the Ca-Bi compound CaBi [P6₃/mmc] was studied in r2SCAN, where its unit-cell volume equals 274.2 Å³ and its number of atoms in the cell equals 8.
Within BEEF-vdW, ScGeNO₂ [Imma] is found to have a cell volume of 208.7 Å³, a number of atoms in the cell of 20 and a volume per atom of 10.44 Å³.
Sr₂Pt₂Si₅Ge [Amm2] was studied in PBEsol, where its unit cell volume equals 370.2 Å³ and its number of formula units Z equals 2.
the molybdenum cobalt silicide Mo₂Co₃Si₄ [Imm2] was studied in r2SCAN, where its unit-cell volume equals 243.7 Å³, its number of atoms in the cell equals 18 and its volume per atom equals 13.54 Å³.
MoVW2 [F-43m] was studied in LDA, where its volume of the conventional unit cell equals 233.9 Å³, its number of formula units Z equals 4 and its volume per atom equals 14.62 Å³.
In₂AlGaN₃As [Amm2] was studied in PBEsol, where its conventional cell volume (16 atoms) equals 253.6 Å³.
Within r2SCAN, SrRh6Ge4 [P-6m2] is found to have a cell volume V of 172.9 Å³, a number of formula units Z of 1 and a volume per atom of 15.72 Å³.
La2SnO2 [I4/mmm] was studied in MACE-MPA-0 (machine-learned potential), where its volume of the unit cell (Z = 2) equals 236.0 Å³.
Ge₄Si [C2/m] was studied in r2SCAN, where its unit-cell volume (20 atoms) equals 444.1 Å³ and its volume per atom equals 22.20 Å³.
Within r2SCAN+U, the copper zinc manganese oxide Cu₃ZnMn₄O₁₂ [Im3̄] is found to have a unit cell volume of 367.6 Å³ and a number of atoms in the cell of 40.
Within r2SCAN, K7Bi9O24 [Pm] is found to have a cell volume V of 594.0 Å³ and a number of formula units Z of 1.
Within r2SCAN, the titanium mercury oxide Ti₂HgO [R3̄m] is found to have a unit-cell volume (hexagonal axes, Z = 6) of 340.3 Å³ and a volume per atom of 14.18 Å³.
GaAl3N3As [P3m1] was studied in HSE06, where its cell volume (8 atoms) equals 104.9 Å³.
Within r2SCAN, Mn3Pd6Zn [P-1] is found to have a cell volume of 293.8 Å³ and a number of formula units Z of 2.
Fe2Ga2Te5 [C2] was studied in r2SCAN+rVV10, where its conventional cell volume equals 1063 Å³ and its number of formula units Z equals 4.
the Mo-Pb compound MoPb₂ [I4/mcm] was studied in r2SCAN+SOC, where its unit-cell volume (12 atoms) equals 271.4 Å³.
Ti₂PbCN₂ [P3m1] was studied in PBE, where its cell volume (6 atoms) equals 76.58 Å³.
Within Stillinger-Weber (force field), Zn₃SSe₂ [P6₃mc] is found to have a unit cell volume (12 atoms) of 262.2 Å³.
Within r2SCAN, La₁₇ScZn₁₇GeSi₁₈ [Pmm2] is found to have a unit-cell volume (54 atoms) of 1203 Å³.
the rubidium tin oxide Rb₂SnO₂ [P2₁2₁2₁] was studied in r2SCAN, where its cell volume (Z = 4) equals 488.6 Å³.
Within r2SCAN, SrLa₇Ni₄Se₈S₈ [Cm] is found to have a unit cell volume of 1277 Å³, a number of atoms in the cell of 56 and a volume per atom of 22.80 Å³.
the barium nickel tantalum oxide Ba₃NiTa₂O₉ [P3̄m1] was studied in r2SCAN+U, where its cell volume V (15 atoms) equals 204.0 Å³.
Within r2SCAN+rVV10, ZnRh₂O₄ spinel is found to have a unit-cell volume (56 atoms) of 613.2 Å³ and a volume per atom of 10.95 Å³.
K₈MnGa₄Al₃O₁₆(OH)₄ [P1] was studied in r2SCAN, where its volume of the conventional unit cell (40 atoms) equals 565.2 Å³ and its volume per atom equals 14.13 Å³.